Q: What does r²SCAN give for Sr5Ga4 (C2/m)?
A: The elastic stiffness C46 is 3.9 GPa.

Q: What does r²SCAN give for RhIr (R-3m)?
A: The elastic stiffness C11 is 629 GPa, the elastic stiffness C12 is 202 GPa, the elastic stiffness C13 is 172 GPa, the elastic stiffness C33 is 648 GPa, the elastic stiffness C44 is 185 GPa and the elastic stiffness C14 is -39.5 GPa.

Q: What does r²SCAN give for BaPd2Ge (Pmmn)?
A: The elastic stiffness C44 is 10.5 GPa, the elastic stiffness C55 is 6.4 GPa and the elastic stiffness C66 is 31.5 GPa.

Task: estimate the r²SCAN+U and HSE06 result for ordered Sr0.25Ca0.75VO3 (Pm).
Answer: elastic stiffness C11 303 GPa, elastic stiffness C12 137 GPa, elastic stiffness C13 120 GPa, elastic stiffness C22 271 GPa, elastic stiffness C23 116 GPa and elastic stiffness C33 308 GPa